Simulation summary

We ran r²SCAN on amorphous CoNbP (atomic ratio Co:Nb:P = 79:10:11) (remark: a learned potential made the glass) and found that its vibrational entropy S_vib at room temperature is 3.55 k_B per atom and its energy of zero-point motion is 37.7 meV/atom.
When amorphous Ni60Co24B16 is calculated with r²SCAN (remark: a learned potential made the glass), the vibrational entropy S_vib at room temperature is 3.22 k_B per atom and the energy of zero-point motion is 45.0 meV/atom.
When amorphous SiSbTeSe (atomic ratio Si:Sb:Te:Se = 27:28:10:35) is calculated with r2SCAN+rVV10 (remark: a learned potential made the glass), the vibrational entropy S_vib at room temperature is 4.62 k_B per atom and the energy of zero-point motion is 32.8 meV/atom.
When amorphous InGeTeS (atomic ratio In:Ge:Te:S = 7:9:72:12) is calculated with r2SCAN+rVV10 (remark: a learned potential made the glass), the vibrational entropy S_vib at room temperature is 5.69 k_B per atom and the energy of zero-point motion is 21.2 meV/atom.